Simulation summary

When BaAg2ZnF8 (space group P-1) is calculated with r2SCAN, the vibrational free energy (50 K) is 40 meV/atom, the vibrational free energy (100 K) is 36 meV/atom, the vibrational free energy (200 K) is 20 meV/atom, the vibrational free energy (298 K) is -7 meV/atom, the vibrational free energy (600 K) is -129 meV/atom and the vibrational free energy (1000 K) is -350 meV/atom.

We ran r2SCAN+rVV10 on Hf2Se3S (space group Pmn21) and found that its vibrational free energy (50 K) is 29 meV/atom, its vibrational free energy (100 K) is 24 meV/atom, its vibrational free energy (200 K) is 3 meV/atom, its vibrational free energy (298 K) is -29 meV/atom, its vibrational free energy (600 K) is -170 meV/atom and its vibrational free energy (1000 K) is -417 meV/atom.

When BaSrCu2Se2F2 (space group P4mm) is calculated with r2SCAN, the vibrational free energy (50 K) is 26 meV/atom, the vibrational free energy (100 K) is 20 meV/atom, the vibrational free energy (200 K) is -3 meV/atom, the vibrational free energy (298 K) is -38 meV/atom, the vibrational free energy (600 K) is -188 meV/atom and the vibrational free energy (1000 K) is -447 meV/atom.

When TaB2 (tantalum diboride) (space group I41/amd) is calculated with r2SCAN, the vibrational free energy (50 K) is 84 meV/atom, the vibrational free energy (100 K) is 83 meV/atom, the vibrational free energy (200 K) is 76 meV/atom, the vibrational free energy (298 K) is 63 meV/atom, the vibrational free energy (600 K) is -9 meV/atom and the vibrational free energy (1000 K) is -157 meV/atom.

When Sr2Ge (space group Fm-3m) is calculated with r2SCAN, the vibrational free energy (50 K) is 18 meV/atom, the vibrational free energy (100 K) is 11 meV/atom, the vibrational free energy (200 K) is -18 meV/atom, the vibrational free energy (298 K) is -58 meV/atom, the vibrational free energy (600 K) is -226 meV/atom and the vibrational free energy (1000 K) is -510 meV/atom.

We ran r2SCAN+rVV10 on CuInSe2 (copper indium selenide) (space group P3m1) and found that its vibrational free energy (50 K) is 23 meV/atom, its vibrational free energy (100 K) is 17 meV/atom, its vibrational free energy (298 K) is -46 meV/atom, its vibrational free energy (600 K) is -203 meV/atom and its vibrational free energy (1000 K) is -472 meV/atom.

We ran r2SCAN on SrAl2TeO6 (space group C2/c) and found that its vibrational free energy (50 K) is 74 meV/atom, its vibrational free energy (100 K) is 72 meV/atom, its vibrational free energy (200 K) is 63 meV/atom, its vibrational free energy (298 K) is 48 meV/atom, its vibrational free energy (600 K) is -35 meV/atom and its vibrational free energy (1000 K) is -199 meV/atom.

We ran r2SCAN on Hf3BN2 (space group Immm) and found that its vibrational free energy (50 K) is 62 meV/atom, its vibrational free energy (100 K) is 60 meV/atom, its vibrational free energy (200 K) is 50 meV/atom, its vibrational free energy (298 K) is 31 meV/atom, its vibrational free energy (600 K) is -62 meV/atom and its vibrational free energy (1000 K) is -242 meV/atom.

When HfCuSi2 (space group P4/nmm) is calculated with r2SCAN, the vibrational free energy (50 K) is 41 meV/atom, the vibrational free energy (100 K) is 39 meV/atom, the vibrational free energy (200 K) is 25 meV/atom, the vibrational free energy (298 K) is 2 meV/atom, the vibrational free energy (600 K) is -111 meV/atom and the vibrational free energy (1000 K) is -320 meV/atom.

We ran r2SCAN on MgCN2 (magnesium carbodiimide) (space group R-3m) and found that its vibrational free energy (50 K) is 111 meV/atom, its vibrational free energy (100 K) is 110 meV/atom, its vibrational free energy (200 K) is 105 meV/atom, its vibrational free energy (298 K) is 93 meV/atom, its vibrational free energy (600 K) is 28 meV/atom and its vibrational free energy (1000 K) is -108 meV/atom.

We ran r2SCAN on Y2RhSbO7 (space group Imma) and found that its vibrational free energy (50 K) is 68 meV/atom, its vibrational free energy (100 K) is 67 meV/atom, its vibrational free energy (200 K) is 59 meV/atom, its vibrational free energy (298 K) is 44 meV/atom, its vibrational free energy (600 K) is -38 meV/atom and its vibrational free energy (1000 K) is -202 meV/atom.

We ran r2SCAN on TlMoO2(PO4) (space group Fddd) and found that its vibrational free energy (50 K) is 78 meV/atom, its vibrational free energy (100 K) is 75 meV/atom, its vibrational free energy (200 K) is 61 meV/atom, its vibrational free energy (298 K) is 41 meV/atom, its vibrational free energy (600 K) is -56 meV/atom and its vibrational free energy (1000 K) is -237 meV/atom.

We ran r2SCAN on PdB2O4 (space group I-42d) and found that its vibrational free energy (50 K) is 116 meV/atom, its vibrational free energy (100 K) is 116 meV/atom, its vibrational free energy (200 K) is 112 meV/atom, its vibrational free energy (298 K) is 104 meV/atom, its vibrational free energy (600 K) is 53 meV/atom and its vibrational free energy (1000 K) is -62 meV/atom.

When CuCdAlS3 (space group Cm) is calculated with r2SCAN, the vibrational free energy (50 K) is 41 meV/atom, the vibrational free energy (100 K) is 37 meV/atom, the vibrational free energy (200 K) is 20 meV/atom, the vibrational free energy (298 K) is -7 meV/atom, the vibrational free energy (600 K) is -129 meV/atom and the vibrational free energy (1000 K) is -350 meV/atom.

We ran r2SCAN+U on tetragonal perovskite PbVO3 and found that its vibrational free energy (50 K) is 60 meV/atom, its vibrational free energy (100 K) is 58 meV/atom, its vibrational free energy (200 K) is 46 meV/atom, its vibrational free energy (298 K) is 26 meV/atom, its vibrational free energy (600 K) is -73 meV/atom and its vibrational free energy (1000 K) is -259 meV/atom.

When Dy3CuSnSe7 (space group P63) is calculated with r2SCAN, the vibrational free energy (50 K) is 23 meV/atom, the vibrational free energy (100 K) is 17 meV/atom, the vibrational free energy (200 K) is -9 meV/atom, the vibrational free energy (298 K) is -46 meV/atom, the vibrational free energy (600 K) is -203 meV/atom and the vibrational free energy (1000 K) is -471 meV/atom.